Computed values

Calculations on LaRuGa6 (P4/mmm, #123) with r²SCAN yield a reflectivity (450 nm) of 52 %, a reflectivity (550 nm) of 51 %, a reflectivity (633 nm) of 52 % and a reflectivity (650 nm) of 52 %.

Calculations on GaN with an amorphous Al0.9Si0.1O0.34N0.8 overlayer with r2SCAN with hybrid band edges (remark: a learned potential made the glass; this method failed a lab check: barrier for electrons) yield a conduction band offset (Al0.9Si0.1O0.34N0.8 relative to GaN) of 1.682 eV.

With r²SCAN, we obtain for YAm4O9 (Imm2) a ρλ figure of merit along the worst transport axis of 182 ×10⁻¹⁶ Ω m² and a current spin polarization of 100 %.

With r²SCAN, we obtain for Li8N2Te (I41md, #109) a static dielectric constant of 15.

With r²SCAN, we obtain for La2ZnTi3O10 (I-4m2, #119) (remark: signs depend on the cell's orientation) a piezoelectric strain coefficient d15 of 0.2 pC/N and a piezoelectric strain coefficient d31 of -0.2 pC/N.

Calculations on Pb on Tl's site in TlCuThSe3 (Cmcm) with HSE yield a (0/+) level relative to the valence band maximum of 1.85 eV, a (0/+) level's depth below the conduction band minimum of 0.41 eV, a (-/0) level relative to the valence band maximum of 2.00 eV and a (-/0) level's depth below the conduction band minimum of 0.26 eV.

Calculations on F on O's site in Cd3ZnO4 (Pmn21) (site 2a at 0 0.83 0.14) with HSE yield a (0/+) level relative to the valence band maximum of 1.29 eV and a (0/+) level's depth below the conduction band minimum of 0.01 eV.

With r2SCAN+U, we obtain for Sr5Cr3O12Cl (P63) a calculated band-gap energy of 0.5 eV.

Calculations on a-B2O3-SiO2-P2O5 (31.1 mol% B2O3 and 20.5 mol% P2O5, balance SiO2) with r2SCAN+rVV10 (remark: a learned potential made the glass) yield a ρ of 2.210 g/cc, a Young's modulus of 44.522 GPa, an average cation coordination of 3.665, an avg. bond length of 1.512 Å and a formation energy relative to the pure elements of -2.574 eV atom⁻¹.

With HSE06+SOC, we obtain for electrons in the conduction band of strontium hypophosphite (C2/c, #15) a S at carrier concentration 1e+18 cm⁻³ and T = 300 K of -627 uV/K, a S at carrier concentration 1e+19 cm⁻³ and T = 300 K of -429 uV/K, a S at carrier concentration 1e+20 cm⁻³ and T = 300 K of -238 uV/K and a S at carrier concentration 1e+21 cm⁻³ and T = 300 K of -90 uV/K.

With r²SCAN, we obtain for Ti2Fe2CoRhGa2 (P-4m2, #115) a ⟨V_Bader⟩(Ti) of 9.0 Å3, a ⟨V_Bader⟩(Fe) of 13.0 Å3, a ⟨V_Bader⟩(Co) of 13.8 Å3, a ⟨V_Bader⟩(Rh) of 17.5 Å3 and a ⟨V_Bader⟩(Ga) of 12.4 Å3.

With HSE, we obtain for scheelite-type zirconium germanate(101) (outermost layer O, subsurface Ge, O and O, from the bulk band edges) a surface EA of 3.3 eV.